Ca₃InP₃ [Pnma], O on the P site (O_P), multiplicity 4, Wyckoff letter c, fractional position 0.1, 0.25, 0.89 | r2SCAN with HSE06 band edges (remark: further charges may be stable) | charge-state transition level (+/-) referenced to the VBM: 0.66 eV | charge-state transition level (+/-) under the CBM: 1.01 eV
AgMg₂GaS₄ [I-42m], Mn on the Mg site (Mn_Mg) | DD-RSH-CAM | charge-state transition level (+/0) referenced to the VBM: 0.09 eV | charge-state transition level (+/0) under the CBM: 4.02 eV
NaBr·2H₂O [P2₁/c], Gd on the Na site (Gd_Na) | DD-RSH-CAM (remark: further charges may be stable; 4f levels left out) | charge-state transition level (2+/+) referenced to the VBM: 5.63 eV | charge-state transition level (2+/+) under the CBM: 2.58 eV | charge-state transition level (+/0) referenced to the VBM: 7.35 eV | charge-state transition level (+/0) under the CBM: 0.86 eV
cubic antiperovskite Na₃OCl, S on the Cl site (S_Cl) | r2SCAN with HSE06 band edges (remark: further charges may be stable) | charge-state transition level (0/-) referenced to the VBM: 1.35 eV | charge-state transition level (0/-) under the CBM: 2.23 eV
YBi(PO₄)₂ [I-4m2], N on the O site (N_O), on the 8i (0.17, 0, 0.66) site | hybrid DFT (HSE06) | charge-state transition level (+/0) referenced to the VBM: 0.96 eV | charge-state transition level (+/0) under the CBM: 5.29 eV | charge-state transition level (0/-) referenced to the VBM: 1.78 eV | charge-state transition level (0/-) under the CBM: 4.46 eV
TiSi₂O₆ [C2/c], Mn on the Ti site (Mn_Ti) | hybrid DFT (HSE06) | charge-state transition level (0/-) referenced to the VBM: 2.69 eV | charge-state transition level (0/-) under the CBM: 2.53 eV | charge-state transition level (-/2-) referenced to the VBM: 4.37 eV | charge-state transition level (-/2-) under the CBM: 0.84 eV
alpha-SnO [P4/nmm], Ga on Sn's site next to a vacancy of O | hybrid DFT (HSE06) | charge-state transition level (+/-) referenced to the VBM: 0.54 eV | charge-state transition level (+/-) under the CBM: 0.07 eV
LaSiBO₅ [P3₁], Si-on-B antisite defect (Si_B) | r2SCAN with HSE06 band edges | charge-state transition level (+/-) referenced to the VBM: 5.09 eV | charge-state transition level (+/-) under the CBM: 2.08 eV
MgSO₄·H₂O [C2/c], Cl on the O site (Cl_O), Wyckoff 4e, x = 0, y = 0.88, z = 0.25 | hybrid DFT (HSE06) | charge-state transition level (+/-) referenced to the VBM: 4.13 eV | charge-state transition level (+/-) under the CBM: 3.54 eV
CaY₂O₄ [Cmcm], H in an interstitial position (Hᵢ) | r2SCAN with HSE06 band edges | charge-state transition level (+/-) referenced to the VBM: 3.86 eV | charge-state transition level (+/-) under the CBM: 0.86 eV
Bi₂Ge₃O₉ [P6₃/m], Cl on the O site (Cl_O) | hybrid DFT (HSE06) | charge-state transition level (+/-) referenced to the VBM: 3.42 eV | charge-state transition level (+/-) under the CBM: 1.11 eV
Nb₂Se₉ [P-1], I on the Se site (I_Se), on the 2i (0.23, 0.43, 0.09) site | hybrid DFT (HSE06) (remark: further charges may be stable) | charge-state transition level (0/-) referenced to the VBM: 0.17 eV | charge-state transition level (0/-) under the CBM: 1.31 eV
Mg₂SnGeN₄ [Pmn2₁], missing N atom (V_N), site at 0 0.36 0.11, multiplicity 2, Wyckoff letter a | hybrid DFT (HSE06) (remark: further charges may be stable) | charge-state transition level (3+/+) referenced to the VBM: 0.36 eV | charge-state transition level (3+/+) under the CBM: 2.37 eV | charge-state transition level (+/0) referenced to the VBM: 2.44 eV | charge-state transition level (+/0) under the CBM: 0.29 eV
alpha-quartz SiO2 [P3221], S on O's site next to interstitial Cu | hybrid DFT (HSE06) (remark: the host may rearrange around S_O–Cu_i(-1)) | charge-state transition level (+/-) referenced to the VBM: 5.80 eV | charge-state transition level (+/-) under the CBM: 1.98 eV
AgInTeSe [I2₁2₁2₁], missing Te atom (V_Te) | r2SCAN+rVV10 with HSE06 band edges | charge-state transition level (2+/0) referenced to the VBM: 0.17 eV | charge-state transition level (2+/0) under the CBM: 0.78 eV
FeAs₄ [C222₁], Se on the As site (Se_As), multiplicity 8, Wyckoff letter c, fractional position 0.18, 0.19, 0.62 | r2SCAN with HSE06 band edges | charge-state transition level (+/0) referenced to the VBM: 1.40 eV | charge-state transition level (+/0) under the CBM: 0.10 eV
BaSr3F8 [Pm-3m], V on Sr's site | DD-RSH-CAM | charge-state transition level (3+/2+) referenced to the VBM: 1.84 eV | charge-state transition level (3+/2+) under the CBM: 10.65 eV | charge-state transition level (2+/+) referenced to the VBM: 3.87 eV | charge-state transition level (2+/+) under the CBM: 8.61 eV | charge-state transition level (+/0) referenced to the VBM: 7.87 eV | charge-state transition level (+/0) under the CBM: 4.61 eV
kesterite AgCuZnSnSe₄, missing Ag atom (V_Ag) | DD-RSH-CAM | charge-state transition level (0/-) referenced to the VBM: 0.03 eV | charge-state transition level (0/-) under the CBM: 1.03 eV
HfSnS3 [Pnma], Sn vacancy | r2SCAN+rVV10 with HSE06 band edges (remark: further charges may be stable) | charge-state transition level (2+/0) referenced to the VBM: 0.08 eV | charge-state transition level (2+/0) under the CBM: 1.59 eV | charge-state transition level (0/2-) referenced to the VBM: 0.44 eV | charge-state transition level (0/2-) under the CBM: 1.23 eV
BaSr₂MgSi₂O₈ [P-3m1], N on the O site (N_O), on the 6i (0.18, 0.82, 0.68) site | r2SCAN with HSE06 band edges | charge-state transition level (+/0) referenced to the VBM: 1.29 eV | charge-state transition level (+/0) under the CBM: 5.37 eV | charge-state transition level (0/-) referenced to the VBM: 2.50 eV | charge-state transition level (0/-) under the CBM: 4.16 eV
BiIn2GaS6 [P21/m], S vacancy, site 2e at 0.01 0.25 0.78 | hybrid DFT (HSE06) (remark: further charges may be stable) | charge-state transition level (2+/0) referenced to the VBM: 1.50 eV | charge-state transition level (2+/0) under the CBM: 1.22 eV | charge-state transition level (0/2-) referenced to the VBM: 2.08 eV | charge-state transition level (0/2-) under the CBM: 0.63 eV
AgGaSiS₄ [I-4], Sn on the Ga site (Sn_Ga) | r2SCAN with HSE06 band edges | charge-state transition level (+/0) referenced to the VBM: 2.08 eV | charge-state transition level (+/0) under the CBM: 1.48 eV | charge-state transition level (0/-) referenced to the VBM: 2.22 eV | charge-state transition level (0/-) under the CBM: 1.33 eV
Al₁₁O₁₅N [P1], N-on-Al antisite defect (N_Al), site at 0.52 0.24 0.86, multiplicity 1, Wyckoff letter a | r2SCAN with HSE06 band edges (remark: further charges may be stable) | charge-state transition level (2+/+) referenced to the VBM: 0.58 eV | charge-state transition level (2+/+) under the CBM: 5.37 eV | charge-state transition level (+/0) referenced to the VBM: 1.09 eV | charge-state transition level (+/0) under the CBM: 4.86 eV | charge-state transition level (0/-) referenced to the VBM: 3.32 eV | charge-state transition level (0/-) under the CBM: 2.63 eV
chalcopyrite CuAlS₂, Gd on the Cu site (Gd_Cu) | r2SCAN with HSE06 band edges (remark: 4f levels left out) | charge-state transition level (0/-) referenced to the VBM: 2.84 eV | charge-state transition level (-/2-) referenced to the VBM: 3.09 eV
polar orthorhombic HfO₂ [Pca2₁], Mn in an interstitial position (Mnᵢ) | r2SCAN with HSE06 band edges (remark: further charges may be stable) | charge-state transition level (2-/3-) referenced to the VBM: 5.51 eV | charge-state transition level (2-/3-) under the CBM: 0.58 eV
Al₂(CN₂)₃ [R-3c], N-on-Al antisite defect (N_Al) | DD-RSH-CAM | charge-state transition level (+/0) referenced to the VBM: 1.10 eV | charge-state transition level (+/0) under the CBM: 4.45 eV
Ag2SnSe3 [Imm2], Sn on Ag's site | hybrid DFT (HSE06) | charge-state transition level (+/0) referenced to the VBM: 0.05 eV | charge-state transition level (+/0) under the CBM: 0.06 eV
8H-ZnS, Fe on the Zn site (Fe_Zn), 2b site (1/3, 2/3, 0.12) | hybrid DFT (HSE06) | charge-state transition level (+/0) referenced to the VBM: 0.60 eV | charge-state transition level (+/0) under the CBM: 2.78 eV | charge-state transition level (0/-) referenced to the VBM: 3.25 eV | charge-state transition level (0/-) under the CBM: 0.14 eV; vs expt.: ZnS (phase not stated): defect level above the valence band = 2.01 eV (for Fe, donor (0/+), substitutional on cation site), defect level above the valence band = 1.75 eV (for Fe, single donor (0/+))
non-crystalline gallium-oxygen (40 at.% Ga and 60 at.% O), In on the Ga site (In_Ga), ⟨…⟩ over sites | hybrid DFT (HSE06) (remark: this method failed its lab check; a learned potential made the glass; the carrier often lies away from the defect) | charge-state transition level (+/0) referenced to the VBM: 0.66 eV | charge-state transition level (+/0) under the CBM: 3.09 eV
AlVO₄ [P-1], H in an interstitial position (Hᵢ) | DD-RSH-CAM | charge-state transition level (+/0) referenced to the VBM: 3.07 eV | charge-state transition level (+/0) under the CBM: 3.54 eV
pre-perovskite PbTiO₃ [I4/m], missing Pb atom (V_Pb) | r2SCAN with HSE06 band edges (remark: further charges may be stable) | charge-state transition level (+/2-) referenced to the VBM: 0.82 eV | charge-state transition level (+/2-) under the CBM: 2.69 eV
V2WO8 [Cm], interstitial W | hybrid DFT (HSE06) | charge-state transition level (6+/5+) referenced to the VBM: 1.90 eV | charge-state transition level (6+/5+) under the CBM: 0.76 eV